Simulation summary

r2SCAN run on CuCdPu2O8 in Cmmm, no. 65 finished: density-of-states mass of conduction electrons = 1.7 m0, effective DOS Nc (T = 300 K) = 5.6e+19 per cm³, energy of the next same-spin conduction band above the lowest conduction band = 0.51 eV, energy separation to the opposite-spin conduction band minimum = 1.18 eV, effective mass of a hole (m*h) = 5.7 m0, density of states effective mass of holes = 8.0 m0
r2SCAN+U run on Cs3Ag2UBr9 in P-3m1 finished: density-of-states mass of conduction electrons = 8.3 m0, effective DOS Nc (T = 300 K) = 6e+20 per cm³, energy of the next same-spin conduction band above the lowest conduction band = 0.00 eV, effective mass of a hole (m*h) = 2.8 m0, density of states effective mass of holes = 3.8 m0, effective DOS Nv (T = 300 K) = 1.9e+20 per cm³
r2SCAN+rVV10 run on Rb2CuGeCl5 in Cmc21, no. 36 finished: density-of-states mass of conduction electrons = 2.3 m0, effective DOS Nc (T = 300 K) = 8.8e+19 per cm³, energy separation between the two lowest conduction bands = 0.01 eV, effective mass of a hole (m*h) = 2.7 m0, density of states effective mass of holes = 7.3 m0, effective DOS Nv (T = 300 K) = 5e+20 per cm³
r2SCAN run on K2GdF5 in Pnma, no. 62 finished: density-of-states mass of conduction electrons = 48 m0, effective DOS Nc (T = 300 K) = 8.3e+21 per cm³, energy of the next same-spin conduction band above the lowest conduction band = 0.00 eV, density of states effective mass of holes = 28 m0, effective DOS Nv (T = 300 K) = 3.7e+21 per cm³, energy separation to the next valence band of the same spin = 0.00 eV
r2SCAN run on NaMgAlCl6 in P-31c, no. 163 finished: density-of-states mass of conduction electrons = 0.51 m0, effective DOS Nc (T = 300 K) = 9e+18 per cm³, energy separation between the two lowest conduction bands = 0.37 eV, effective mass of a hole (m*h) = 4.7 m0, density of states effective mass of holes = 9.4 m0, effective DOS Nv (T = 300 K) = 7.3e+20 per cm³
r2SCAN+rVV10 run on C16H26Cu2N4O12 in P-1 finished: density-of-states mass of conduction electrons = 21 m0, effective DOS Nc (T = 300 K) = 2.3e+21 per cm³, energy of the next same-spin conduction band above the lowest conduction band = 0.45 eV, density of states effective mass of holes = 18 m0, effective DOS Nv (T = 300 K) = 2e+21 per cm³, energy separation to the next valence band of the same spin = 0.58 eV
r2SCAN run on RbAcPtO3 in C2/m, no. 12 finished: density-of-states mass of conduction electrons = 1.9 m0, effective DOS Nc (T = 300 K) = 6.7e+19 per cm³, energy separation between the two lowest conduction bands = 0.11 eV, effective mass of a hole (m*h) = 2.7 m0, density of states effective mass of holes = 6.7 m0, effective DOS Nv (T = 300 K) = 4.4e+20 per cm³
r2SCAN+rVV10 run on C8H13F2N3O3S in P21 finished: density-of-states mass of conduction electrons = 8.3 m0, effective DOS Nc (T = 300 K) = 6e+20 per cm³, energy separation between the two lowest conduction bands = 0.00 eV, effective mass of a hole (m*h) = 5.9 m0, density of states effective mass of holes = 7.2 m0, effective DOS Nv (T = 300 K) = 4.9e+20 per cm³
r2SCAN+U run on Mn3Fe2V(PO4)6 in P1, no. 1 finished: density-of-states mass of conduction electrons = 1.7 m0, effective DOS Nc (T = 300 K) = 5.4e+19 per cm³, energy of the next same-spin conduction band above the lowest conduction band = 0.12 eV, energy separation to the opposite-spin conduction band minimum = 1.29 eV, density of states effective mass of holes = 16 m0, effective DOS Nv (T = 300 K) = 1.6e+21 per cm³
r2SCAN+rVV10 run on Cu2MnSnTe3S in Cm, no. 8 finished: density-of-states mass of conduction electrons = 0.20 m0, effective DOS Nc (T = 300 K) = 2.3e+18 per cm³, energy of the next same-spin conduction band above the lowest conduction band = 0.82 eV, effective mass of a hole (m*h) = 0.69 m0, density of states effective mass of holes = 1.3 m0, effective DOS Nv (T = 300 K) = 3.8e+19 per cm³
r2SCAN run on CeIrH6 in R-3m, no. 166 finished: density-of-states mass of conduction electrons = 35 m0, effective DOS Nc (T = 300 K) = 5.2e+21 per cm³, energy of the next same-spin conduction band above the lowest conduction band = 0.00 eV, energy separation to the opposite-spin conduction band minimum = 0.64 eV, effective mass of a hole (m*h) = 12 m0, density of states effective mass of holes = 4.5 m0
r2SCAN+rVV10 run on Na5InBr6 in C2/m finished: density-of-states mass of conduction electrons = 1.2 m0, effective DOS Nc (T = 300 K) = 3.4e+19 per cm³, energy separation between the two lowest conduction bands = 0.66 eV, effective mass of a hole (m*h) = 2.6 m0, density of states effective mass of holes = 5.9 m0, effective DOS Nv (T = 300 K) = 3.6e+20 per cm³
r2SCAN+rVV10 run on C2H7O8PSr in P21/c, no. 14 finished: density-of-states mass of conduction electrons = 9.6 m0, effective DOS Nc (T = 300 K) = 7.5e+20 per cm³, energy separation between the two lowest conduction bands = 0.00 eV, effective mass of a hole (m*h) = 7.1 m0, density of states effective mass of holes = 7.6 m0, effective DOS Nv (T = 300 K) = 5.2e+20 per cm³
r2SCAN+rVV10 run on Cs2BaI4 in C2/m, no. 12 finished: density-of-states mass of conduction electrons = 0.80 m0, effective DOS Nc (T = 300 K) = 1.8e+19 per cm³, energy separation between the two lowest conduction bands = 1.18 eV, effective mass of a hole (m*h) = 1.1 m0, density of states effective mass of holes = 1.4 m0, effective DOS Nv (T = 300 K) = 4.1e+19 per cm³
r2SCAN+rVV10 run on CuGaI4 in I-4 finished: density-of-states mass of conduction electrons = 0.91 m0, effective DOS Nc (T = 300 K) = 2.2e+19 per cm³, energy separation between the two lowest conduction bands = 1.68 eV, effective mass of a hole (m*h) = 1.7 m0, density of states effective mass of holes = 3.8 m0, effective DOS Nv (T = 300 K) = 1.9e+20 per cm³
r2SCAN run on Ca3Al2N4 in P212121 finished: density-of-states mass of conduction electrons = 0.39 m0, effective DOS Nc (T = 300 K) = 6.1e+18 per cm³, energy separation between the two lowest conduction bands = 0.38 eV, effective mass of a hole (m*h) = 12 m0, density of states effective mass of holes = 13 m0, effective DOS Nv (T = 300 K) = 1.2e+21 per cm³